Calculated properties

tetragonal CuGaGeS4 (space group I-4) | r2SCAN | high-frequency dielectric constant: 7.03 | ε_0 − ε_∞: 2.52 | refractive index n: 2.65 | optical anisotropy Δn: 0.057 | electronic zero-frequency reflectivity R(0): 0.205 | electronic polarizability: 22.5 Å³ per formula unit
Sr2CaIrO6 (space group P21/c) | r²SCAN and HSE06 | high-frequency dielectric constant: 4.74 | ε_0 − ε_∞: 11.5 | refractive index n: 2.18 | optical anisotropy Δn: 0.042 | electronic zero-frequency reflectivity R(0): 0.137 | electronic polarizability: 18.2 Å³ per formula unit
monoclinic InAlTe3 (space group Cc) | r2SCAN | high-frequency dielectric constant: 7.98 | wavenumber of the lowest optical phonon at the Γ point: 38 1/cm | frequency of the highest optical mode at the Γ point (LO–TO splitting included): 358 1/cm
monoclinic La2MgMoO6 (space group P21/c) | HSE06 | high-frequency dielectric constant: 4.60 | refractive index n: 2.14 | optical anisotropy Δn: 0.024 | electronic zero-frequency reflectivity R(0): 0.132 | electronic polarizability: 16.6 Å³ per formula unit
tetragonal AgAuAl2Te4 (space group I-4) | HSE06 | high-frequency dielectric constant: 8.18 | refractive index n: 2.86 | optical anisotropy Δn: 0.042 | electronic zero-frequency reflectivity R(0): 0.232 | electronic polarizability: 40.3 Å³ per formula unit
tetragonal GaCrSbO6 (space group P42nm) | HSE06 | high-frequency dielectric constant: 5.19 | refractive index n: 2.28 | optical anisotropy Δn: 0.066 | electronic zero-frequency reflectivity R(0): 0.152 | electronic polarizability: 12.9 Å³ per formula unit
ludwigite-type Ni2AlO2(BO3) | HSE06 | high-frequency dielectric constant: 3.60 | refractive index n: 1.90 | optical anisotropy Δn: 0.106 | electronic zero-frequency reflectivity R(0): 0.096 | electronic polarizability: 8.88 Å³ per formula unit
trigonal Ba3Bi2TeO9 (space group P-3c1) | HSE06 | high-frequency dielectric constant: 4.74 | refractive index n: 2.18 | optical anisotropy Δn: 0.061 | electronic zero-frequency reflectivity R(0): 0.137 | electronic polarizability: 32.8 Å³ per formula unit